stannite Cu₂CoSnSe₄
functional: r²SCAN shifted to the HSE06 gap
refractive index in the long-wavelength limit: 3.38
high-frequency dielectric constant: 11.4
RI at 589 nm: 3.13
static electronic birefringence: 0.153
birefringence Δn at 589 nm: 0.235
E_onset (direct absorption, α = 1/μm): 1.09 eV

monoclinic Ag₂CdSnTe₃S (space group Cm)
functional: r²SCAN+rVV10 shifted to the HSE06 gap
refractive index in the long-wavelength limit: 3.08
high-frequency dielectric constant: 9.51
RI at 589 nm: 3.14
static electronic birefringence: 0.160
birefringence Δn at 589 nm: 0.774
E_onset (direct absorption, α = 1/μm): 0.71 eV

LaZn3N3 (space group P63/mmc)
functional: r²SCAN shifted to the HSE06 gap
refractive index in the long-wavelength limit: 2.64
high-frequency dielectric constant: 6.98
RI at 589 nm: 2.88
static electronic birefringence: 0.055
birefringence Δn at 589 nm: 0.137
E_onset (direct absorption, α = 1/μm): 1.92 eV

hexagonal Ti₂At₃Cl₃ (space group P6̄2m)
functional: r²SCAN+rVV10 shifted to the HSE06 gap
refractive index in the long-wavelength limit: 2.22
high-frequency dielectric constant: 4.92
RI at 589 nm: 2.42
static electronic birefringence: 0.176
birefringence Δn at 589 nm: 0.234
E_onset (direct absorption, α = 1/μm): 2.26 eV

KAgThS3 (space group Cmcm)
functional: r²SCAN+rVV10 shifted to the HSE06 gap
refractive index in the long-wavelength limit: 2.32
high-frequency dielectric constant: 5.40
RI at 589 nm: 2.45
static electronic birefringence: 0.187
birefringence Δn at 589 nm: 0.227
Abbe number: 14

tetragonal CsAgMgTe₂ (space group I4̄m2)
functional: r²SCAN+rVV10 shifted to the HSE06 gap
refractive index in the long-wavelength limit: 2.41
high-frequency dielectric constant: 5.82
RI at 589 nm: 2.61
static electronic birefringence: 0.010
birefringence Δn at 589 nm: 0.019
E_onset (direct absorption, α = 1/μm): 2.63 eV

hexagonal RaCdOSe (space group P6₃mc)
functional: r²SCAN+rVV10 shifted to the HSE06 gap
refractive index in the long-wavelength limit: 2.23
high-frequency dielectric constant: 4.96
RI at 589 nm: 2.39
static electronic birefringence: 0.161
birefringence Δn at 589 nm: 0.241
E_onset (direct absorption, α = 1/μm): 2.46 eV

triclinic C₁₀H₄N₂S₆ (space group P1̄)
functional: r²SCAN+rVV10 shifted to the HSE06 gap
refractive index in the long-wavelength limit: 2.18
high-frequency dielectric constant: 4.75
RI at 589 nm: 2.18
static electronic birefringence: 0.658
birefringence Δn at 589 nm: 0.817
E_onset (direct absorption, α = 1/μm): 1.10 eV

monoclinic C₃H₃KO₃ (space group P2₁/c)
functional: r²SCAN+rVV10 shifted to the HSE06 gap
refractive index in the long-wavelength limit: 1.53
high-frequency dielectric constant: 2.34
RI at 589 nm: 1.55
static electronic birefringence: 0.179
birefringence Δn at 589 nm: 0.192
Abbe number: 50

S2BrCl (space group P1)
functional: r²SCAN+rVV10 shifted to the HSE06 gap
refractive index in the long-wavelength limit: 2.10
high-frequency dielectric constant: 4.43
RI at 589 nm: 2.25
static electronic birefringence: 0.440
birefringence Δn at 589 nm: 0.563
Abbe number: 8.6

TlCaVCl6 (space group P312)
functional: r²SCAN+U+rVV10 shifted to the HSE06 gap
refractive index in the long-wavelength limit: 1.80
high-frequency dielectric constant: 3.23
RI at 589 nm: 1.85
static electronic birefringence: 0.000
birefringence Δn at 589 nm: 0.001
E_onset (direct absorption, α = 1/μm): 2.90 eV

NaDyP2S6 (space group P-1)
functional: r²SCAN shifted to the HSE06 gap
refractive index in the long-wavelength limit: 2.29
high-frequency dielectric constant: 5.24
RI at 589 nm: 2.39
static electronic birefringence: 0.205
birefringence Δn at 589 nm: 0.228
Abbe number: 18

trigonal LiGaUCl₆ (space group P3̄1c)
functional: r²SCAN+U shifted to the HSE06 gap
refractive index in the long-wavelength limit: 1.82
high-frequency dielectric constant: 3.32
RI at 589 nm: 1.87
static electronic birefringence: 0.005
birefringence Δn at 589 nm: 0.005
Abbe number: 21

triclinic ZrTiO₄ (space group P1)
functional: r²SCAN shifted to the HSE06 gap
refractive index in the long-wavelength limit: 2.24
high-frequency dielectric constant: 5.00
RI at 589 nm: 2.30
static electronic birefringence: 0.121
birefringence Δn at 589 nm: 0.134
Abbe number: 27
measured: ZrTiO4 (Pbcn): refractive index 2.2 (film, at 500 nm)

monoclinic Co₂TeO₃ (space group C2/c)
functional: r²SCAN+U shifted to the HSE06 gap
refractive index in the long-wavelength limit: 2.76
high-frequency dielectric constant: 7.63
RI at 589 nm: 2.43
static electronic birefringence: 0.686
birefringence Δn at 589 nm: 0.579
E_onset (direct absorption, α = 1/μm): 1.33 eV

orthorhombic CsKAu₂ (space group Amm2)
functional: r²SCAN shifted to the HSE06 gap
refractive index in the long-wavelength limit: 3.23
high-frequency dielectric constant: 10.4
RI at 589 nm: 2.88
static electronic birefringence: 1.096
birefringence Δn at 589 nm: 0.667
E_onset (direct absorption, α = 1/μm): 0.32 eV

monoclinic C₆H₄N₂O₁₀Zn (space group C2/c)
functional: r²SCAN+rVV10 shifted to the HSE06 gap
refractive index in the long-wavelength limit: 1.91
high-frequency dielectric constant: 3.65
RI at 589 nm: 2.03
static electronic birefringence: 0.517
birefringence Δn at 589 nm: 0.611
Abbe number: 8.4

SrZnCoF6 (space group P-31c)
functional: r²SCAN+U shifted to the HSE06 gap
refractive index in the long-wavelength limit: 1.47
high-frequency dielectric constant: 2.16
RI at 589 nm: 1.48
static electronic birefringence: 0.013
birefringence Δn at 589 nm: 0.013
Abbe number: 82

monoclinic Cs₂Ag₂USe₄ (space group C2/m)
functional: r²SCAN+rVV10 shifted to the HSE06 gap
refractive index in the long-wavelength limit: 2.36
high-frequency dielectric constant: 5.56
RI at 589 nm: 2.55
static electronic birefringence: 0.182
birefringence Δn at 589 nm: 0.279
E_onset (direct absorption, α = 1/μm): 2.46 eV

RbBi3O4Br2 (space group Amm2)
functional: r²SCAN shifted to the HSE06 gap
refractive index in the long-wavelength limit: 2.16
high-frequency dielectric constant: 4.68
RI at 589 nm: 2.25
static electronic birefringence: 0.147
birefringence Δn at 589 nm: 0.170
Abbe number: 18

monoclinic RbSb(CO₃)₂ (space group C2/c)
functional: r²SCAN shifted to the HSE06 gap
refractive index in the long-wavelength limit: 1.68
high-frequency dielectric constant: 2.83
RI at 589 nm: 1.71
static electronic birefringence: 0.099
birefringence Δn at 589 nm: 0.102
Abbe number: 38

cubic La₂Np₂O₇ (space group Fd3̄m)
functional: r²SCAN shifted to the HSE06 gap
refractive index in the long-wavelength limit: 2.14
high-frequency dielectric constant: 4.57
RI at 589 nm: 2.27
E_onset (direct absorption, α = 1/μm): 2.75 eV
calculated optical absorption onset relative to E_g: 0.32 eV
E_onset (direct absorption, α = 10/μm): 2.80 eV

trigonal AgZnFeF₆ (space group P3̄1c)
functional: r²SCAN+U shifted to the HSE06 gap
refractive index in the long-wavelength limit: 1.59
high-frequency dielectric constant: 2.52
RI at 589 nm: 1.62
static electronic birefringence: 0.014
birefringence Δn at 589 nm: 0.009
Abbe number: 17

tetragonal KICl₄ (space group I4/mcm)
functional: r²SCAN+rVV10 shifted to the HSE06 gap
refractive index in the long-wavelength limit: 2.02
high-frequency dielectric constant: 4.08
RI at 589 nm: 2.14
static electronic birefringence: 0.286
birefringence Δn at 589 nm: 0.346
Abbe number: 11